The neutral Ga vacancy in zinc blende GaSb (space group F-43m) (in the antimony-rich limit, using a cell of 32 atoms) was studied in DFT-PBEsol (remark: doubtful), where its ΔEf equals 1.10 eV.
Within DFT-r2SCAN, the neutral Ag vacancy in AgAuS2 (space group C2/m) (under silver-rich conditions) is found to have a ΔEf of 1.07 eV.